Simulation summary

IrZn4 (I4/m, tetragonal) by DFT (r2SCAN) => DOS(E_F) 0.31 per eV per atom